YZrP (Pnma) | DFT (r2SCAN) | total magnetic moment per atom: 0.00 μB per atom
Fe$_2$IrTcO$_8$ (Imm2) | DFT (r2SCAN) | site magnetic moment (max.): 3.70 μB | magnetization: 0.00 T | absolute value of the spin polarization at E$_F$: 74 % | energy of the lowest non-ferromagnetic order relative to the ferromagnetic state: -93 meV per magnetic atom
Li$_5$MgSi$_2$ (P$\bar{4}$m2) | anisotropic Eliashberg theory in r2SCAN | anisotropic Migdal–Eliashberg critical temperature T$_c$ calculated with r²SCAN: 0.0 K
InAl$_2$N$_3$ (P3m1), (11$\bar{2}$0)-oriented surface, t$_{film}$ = 6.5 Å | DFT (r2SCAN) | surface ionization energy: 5.45 eV
Ni$_2$InSb (Pmn2$_1$), (100)-oriented surface, t$_{film}$ = 5.7 Å | AM05 | electronic density of states near the Fermi level (within about 0.2 eV): 0.635 states/eV per atom
Ca2Ge2ICl5 (P3m1) | HSE06 with spin-orbit coupling | HSE06 band gap including spin-orbit coupling: 0.43 eV | VB-edge spin splitting Δ$_v$ from HSE06: 0.000 meV | α$_R$ (VBM, HSE06): 0.00 eV Å | spin splitting at the bottom of the conduction band with the HSE06 hybrid functional: 0.000 meV | Rashba parameter at the conduction band minimum (HSE06): 0.26 eV Å | single-axis share of the spin texture at the conduction band minimum in HSE06: 50 %
Au$_4$P$_2$S$_6$ (P$\bar{1}$) | DFT (PBE) | theoretical density: 5.05 g/cm3 | energy relative to competing phases: 27 meV per atom | cohesive energy: 3.26 eV per atom
clausthalite (PbSe), In-for-Pb substitution, 1/16 substitution | DFT (PBE) (remark: doubtful) | substitutional energy: 0.56 eV
β-HGaO$_2$ | DFT (PBEsol) | Hill shear modulus: 103.6 GPa | Young's modulus E in the Hill approximation: 256.6 GPa | isotropic Poisson ratio (VRH): 0.238 | longitudinal acoustic velocity (polycrystalline average): 7.434 km/s | polycrystalline transverse sound velocity: 4.358 km/s
Y$_2$SbO$_2$ (I4/mmm) | DFT (r2SCAN) | atomic volume: 19.6 Å³/atom
K2CuF4 (I4/mmm) | DFT (r2SCAN) | theoretical density: 3.39 g/cm3 | energy relative to competing phases: 16 meV per atom | cohesive energy: 3.84 eV per atom | N(E$_F$): 0.12 per eV per atom; vs observed: density 3.29 g/cm³
ScCo$_3$ (Pm$\bar{3}$m) | DFT (PBE) | total magnetic moment per atom: 0.90 μB per atom